DFT results

[r²SCAN] rock-salt NaCl (Fm-3m): cell volume = 175.6 Å³, number of formula units Z = 4
[PET-OMat-S (machine-learned potential)] SnZnO2 (P-4m2): cell volume = 63.61 Å³, number of atoms in the cell = 4
[r²SCAN] Sc3CSe2 (C2/m, #12): cell volume = 424.3 Å³, number of atoms in the cell = 24, volume per atom = 17.68 Å³
[r²SCAN+D3(BJ)-ATM] In3B5N8 (P3m1): cell volume (16 atoms) = 183.0 Å³, volume per atom = 11.44 Å³
[HSEsol] Cs2TlCrF6 (Fm-3m): cell volume (40 atoms) = 753.4 Å³, volume per atom = 18.84 Å³
[r²SCAN] Al3Ta2Hf2 (P6/mmm, #191): cell volume = 123.8 Å³, number of atoms in the cell = 7
[r²SCAN] TiW7 (P4/mmm): cell volume (Z = 1) = 127.1 Å³
[GGA-PBEsol] Fe2UP2 (P4/nmm, #129): cell volume = 131.5 Å³, number of atoms in the cell = 10
[SevenNet-l3i5 (machine-learned potential)] β-Mg2Si: cell volume (Z = 4) = 257.3 Å³, volume per atom = 21.44 Å³
[HISS+SOC] PbCdSe2 (R3m): cell volume (hexagonal axes) = 796.7 Å³, number of formula units Z = 6
[DFT-LDA] chalcopyrite AlCuSe2 (I-42d, #122): cell volume = 333.8 Å³, number of formula units Z = 4
[PET-MAD-S 1.6+D3(BJ) (machine-learned potential)] Al3As2P (P3m1, #156): cell volume (Z = 1) = 130.7 Å³, volume per atom = 21.78 Å³
[r²SCAN+rVV10] TaNbS3Se (P3m1, #156): cell volume = 120.5 Å³, number of formula units Z = 1
[r²SCAN] Ga3ZnLa (P21/m, #11): cell volume = 198.4 Å³, number of atoms in the cell = 10
[r²SCAN] CoNiTlSe2 (I-4m2, #119): cell volume (Z = 2) = 205.0 Å³
[GGA-PBEsol] ordered In0.5GaAl0.5O3 (R3, #146): cell volume (hexagonal axes) = 304.7 Å³, number of atoms in the cell = 30
[r²SCAN] Fe2UGe2 (I4/mmm, #139): cell volume (Z = 2) = 169.8 Å³
[r²SCAN] SiGe (R3, #146): cell volume (hexagonal axes) = 465.9 Å³, number of formula units Z = 12
[r²SCAN] GaZn2AgTe4 (Pmn21, #31): cell volume (Z = 2) = 473.9 Å³, volume per atom = 29.62 Å³
[PET-OMat-S (machine-learned potential)] Sc2CdS4 (P-42m, #111): cell volume (7 atoms) = 190.3 Å³, volume per atom = 27.19 Å³
[r²SCAN] MoCu3O6 (C2/c, #15): cell volume = 904.8 Å³, number of atoms in the cell = 80
[DFT-LDA] SnTe (I4/mmm, #139): cell volume = 245.2 Å³, number of atoms in the cell = 8
[r²SCAN+SOC] TiNbAl4 (Amm2): cell volume = 190.3 Å³, number of atoms in the cell = 12
[PET-OMat-S+D3(BJ) (machine-learned potential)] W2S3Se (P2/m, #10): cell volume = 218.5 Å³, number of formula units Z = 2, volume per atom = 18.21 Å³